Calculated properties

* SnInSbO$_{6}$ (P312): HSE06 hybrid DFT unit cell volume 106.6 Å³, number of formula units Z 1
* RhLaAs (I4$_{1}$md): r2SCAN meta-GGA unit cell volume (12 atoms) 264.4 Å³, volume per atom 22.03 Å³